Calculated properties

We ran rev-vdW-DF2 on PtScTe4 (P-3m1) and found that its magnetic moment is 0.00 μB/formula unit.

When trinickel phosphide (R3, rhombohedral) is calculated with GGA-PBEsol, the magnetic moment is 0.00 μB/formula unit.

We ran r2SCAN+U on Ca1 Ni1 O8 P2 Sr1 (P-1, triclinic) and found that its magnetic moment is 0.00 μB/formula unit.

When Hf3VCN3 (Amm2) is calculated with GGA-PBE (remark: another spin order may be lower), the magnetic moment is 0.99 μB/formula unit.

When spinel Ni3O4 is calculated with r2SCAN+U, the magnetic moment is 0.00 μB/formula unit.

We ran GGA-PBEsol on La3Mg7Ir4 (C2/m) and found that its magnetic moment is 0.00 μB/formula unit.

We ran r2SCAN+U on åkermanite-type Sr2CoSi2O7 and found that its magnetic moment is 0.00 μB/formula unit.

When Ir1 Mo1 Si1 (Pnma, orthorhombic) is calculated with GGA-PBE, the magnetic moment is 0.00 μB/formula unit.

When Ni4IrPt5 (P4/mmm) is calculated with r²SCAN, the magnetic moment is 5.01 μB/formula unit.

We ran HSE on Co2 La2 O8 Sr1 Th1 (P4/mmm, tetragonal) and found that its magnetic moment is 0.00 μB/formula unit.

We ran r²SCAN on As1 La2 Li1 O6 (R-3, rhombohedral) and found that its magnetic moment is 0.00 μB/formula unit.

We ran r2SCAN+rVV10 on LaMnSbN (P4/nmm) and found that its magnetic moment is 0.00 μB/formula unit.

We ran r2SCAN+U+rVV10 on jacobsite (manganous ferrite) and found that its magnetic moment is 5.00 μB/formula unit.

When F6 In2 Mn1 (Imma, orthorhombic) is calculated with r2SCANh, the magnetic moment is 0.00 μB/formula unit.

When Hf1 Sb5 U3 (P6_3/mcm, hexagonal) is calculated with r²SCAN, the magnetic moment is 8.09 μB/formula unit.

We ran r2SCAN+rVV10 on Be2 Co1 Te3 (Imm2, orthorhombic) and found that its magnetic moment is 0.00 μB/formula unit.

When Mn3 Pd5 (Cmmm, orthorhombic) is calculated with revTPSS, the magnetic moment is 4.03 μB/formula unit.

We ran r²SCAN on Ba1 Cs1 H4 Na1 (I4mm, tetragonal) and found that its magnetic moment is 0.00 μB/formula unit.

When Co1 F8 Ti1 (Cm, monoclinic) is calculated with r2SCAN+U, the magnetic moment is 0.00 μB/formula unit.

We ran r²SCAN on Al1 Ba2 Bi1 Se2 Te3 (Cmc2_1, orthorhombic) and found that its magnetic moment is 0.00 μB/formula unit.

We ran r2SCAN+U on Co1 Cr1 Fe1 O4 (Imma, orthorhombic) and found that its magnetic moment is 1.00 μB/formula unit.

When strontium nickel niobate (P-3m1, trigonal) is calculated with r2SCAN+U, the magnetic moment is 0.00 μB/formula unit.

When NiPt (P-6m2) is calculated with GGA-PBEsol, the magnetic moment is 1.07 μB/formula unit.

When Ac1 Cu7 In6 O14 (R-3, rhombohedral) is calculated with HSE, the magnetic moment is 0.00 μB/formula unit.